DFT results

LAK run on Cu₂MnAl Heusler alloy (space group Fm3̄m) finished: unit cell volume (Z = 4) = 216.3 Å³
PBEsol run on La₂In₂SiGe₃ (space group P3m1) finished: unit cell volume (8 atoms) = 191.0 Å³, volume per atom = 23.88 Å³
r2SCAN run on Ca₂Sn₂P₃ (space group R3̄m) finished: cell volume (hexagonal axes) = 515.6 Å³, number of formula units Z = 3
r2SCAN run on Y5ScAg4 (space group P4/mmm) finished: cell volume V = 250.7 Å³, number of formula units Z = 1
PBEsol run on Mg₃PdGa₃Sn₂ (space group P6̄2m) finished: unit cell volume = 180.0 Å³, number of atoms in the cell = 9
PBE+U run on Ca3BiCoO6 (space group R-3c) finished: cell volume (hexagonal axes, Z = 6) = 849.4 Å³
PBE run on Sr₂ScNbO₆ (space group I4/m) finished: unit cell volume (Z = 2) = 268.0 Å³, volume per atom = 13.40 Å³
HSE06 run on hexagonal tungsten carbide (space group P6̄m2) finished: unit-cell volume (2 atoms) = 20.58 Å³
GAM run on HfZrAuAg (space group P4mm) finished: unit-cell volume = 81.61 Å³, number of formula units Z = 1, volume per atom = 20.40 Å³
HSE06 run on Zr2Ru3Ni (space group R-3m) finished: volume of the unit cell (hexagonal axes, 18 atoms) = 278.9 Å³
PBE+U run on Cs₂MgCoF₆ (space group P4/mmm) finished: volume of the unit cell (10 atoms) = 154.9 Å³
PBEsol run on Bi₂TiAlO₆ (space group Amm2) finished: conventional cell volume (20 atoms) = 236.7 Å³
vdW-DF2 run on HfPtSe2Te2 (space group Cm) finished: unit-cell volume (Z = 2) = 360.6 Å³, volume per atom = 30.05 Å³
r2SCAN+rVV10 run on HfTa (space group Cmme) finished: unit-cell volume = 158.1 Å³, number of formula units Z = 4
PET-MAD-S 1.6 (machine-learned potential) run on RbNaTeBr₆ (space group P312) finished: conventional cell volume (9 atoms) = 353.5 Å³, volume per atom = 39.27 Å³
r2SCAN+SOC run on Ti₃TaN (space group Pm3̄m) finished: unit cell volume (5 atoms) = 72.10 Å³, volume per atom = 14.42 Å³